Computed values

compound  symmetry  functional  remark  result
trigonal Pd₂In₃  P-3m1, trigonal  DFT-r2SCAN  -  plasma energy (a) 6.2 eV; plasma energy (c) 4.9 eV
orthorhombic CuMgPtO₄  Imma, orthorhombic  DFT-r2SCAN  has imaginary modes; may be too low, without LO-TO splitting  highest phonon frequency 631 cm-1